First-principles data

CePrAl2O6 in R32; DFT (PBE); cell volume (hexagonal axes): 330.3 Å³; number of atoms in the cell: 30